Calculated properties

compound & symmetry & case & method & remark & result \\
\hline
triclinic C9H21P & P-1, No. 2 & small electron polaron & r2SCAN+rVV10 & no self-trapped carrier was found & trapping energy 0.00 eV \\
β-PbTeO3 & - & self-trapped hole polaron & r2SCAN & - & trapping energy 0.41 eV; level above valence band 1.41 eV; distortion energy 1.00 eV; hopping barrier 0.13 eV \\
rhombohedral BaZr4(PO4)6 & R-3, No. 148 & small electron polaron & r2SCAN & - & trapping energy 0.93 eV; level below conduction band 2.07 eV; distortion energy 1.14 eV \\
cubic ZnBe3Se4 & P-43m, No. 215 & small electron polaron & r2SCAN & no self-trapped carrier was found & trapping energy 0.00 eV \\
LaSb3Te6 & P21/m & self-trapped hole & r2SCAN+rVV10 & no self-trapped carrier was found & trapping energy 0.00 eV \\
half-Heusler DyPdBi & - & self-trapped hole polaron & r2SCAN & no self-trapped carrier was found & trapping energy 0.00 eV \\
monoclinic Ba2MgGa2P4 & C2/m, No. 12 & self-trapped hole polaron & r2SCAN & no self-trapped carrier was found & trapping energy 0.00 eV \\
tetragonal Ag4SiO4 & P42/n, No. 86 & small electron polaron & r2SCAN & no self-trapped carrier was found & trapping energy 0.00 eV \\
monoclinic LiAsSe2 & Cc, No. 9 & small electron polaron & r2SCAN & no self-trapped carrier was found & trapping energy 0.00 eV \\
cubic KY3F10 & - & small electron polaron & r2SCAN & - & trapping energy 1.15 eV; level below conduction band 4.21 eV; distortion energy 3.06 eV \\
monoclinic Ca3Ga2N4 & C2/c, No. 15 & small electron polaron & r2SCAN & no self-trapped carrier was found & trapping energy 0.00 eV \\
Cu2Ga2Te3S & C2 & self-trapped electron & r2SCAN+rVV10 & no self-trapped carrier was found & trapping energy 0.00 eV \\
monoclinic Mg2Si2As3P & C2, No. 5 & self-trapped hole polaron & r2SCAN & no self-trapped carrier was found & trapping energy 0.00 eV \\
monoclinic SrTeSe2 & Pm, No. 6 & self-trapped hole polaron & r2SCAN+rVV10 & no self-trapped carrier was found & trapping energy 0.00 eV \\
tetragonal ZnBr2 & I41/acd, No. 142 & small electron polaron & r2SCAN+rVV10 & no self-trapped carrier was found & trapping energy 0.00 eV \\
sulvanite Cu3VS4 & P-43m, No. 215 & self-trapped hole polaron & r2SCAN & no self-trapped carrier was found & trapping energy 0.00 eV \\
monoclinic Tl3BSe3 & P21/m, No. 11 & self-trapped hole polaron & r2SCAN+rVV10 & no self-trapped carrier was found & trapping energy 0.00 eV \\
monoclinic GaNbO4 & C2/m, No. 12 & self-trapped hole polaron & r2SCAN & - & trapping energy 0.57 eV; level above valence band 1.76 eV; distortion energy 1.19 eV; hopping barrier 0.12 eV \\
orthorhombic Te2SO7 & Pmn21, No. 31 & self-trapped hole polaron & r2SCAN+rVV10 & The perfect crystal gains by a distortion that a defect or a carrier set off in another calculation, so it is probably unstable at 0 K, and these numbers are for the undistorted form & trapping energy 0.44 eV; level above valence band 1.58 eV; distortion energy 1.14 eV \\
tetragonal Ag2InGaSe4 & I-4, No. 82 & self-trapped hole polaron & r2SCAN+rVV10 & no self-trapped carrier was found & trapping energy 0.00 eV \\
tetragonal B2CS & I-42d, No. 122 & self-trapped hole polaron & r2SCAN & no self-trapped carrier was found & trapping energy 0.00 eV \\
minrecordite CaZn(CO3)2 & - & small electron polaron & r2SCAN & - & trapping energy 0.84 eV; level below conduction band 3.11 eV; distortion energy 2.27 eV; hopping barrier 0.55 eV \\
monoclinic Sr2Bi2O2S3 & C2/m, No. 12 & self-trapped hole polaron & r2SCAN & no self-trapped carrier was found & trapping energy 0.00 eV \\
triclinic RbH2I3O9 & P1, No. 1 & small electron polaron & r2SCAN & - & trapping energy 1.38 eV; level below conduction band 3.58 eV; distortion energy 2.20 eV \\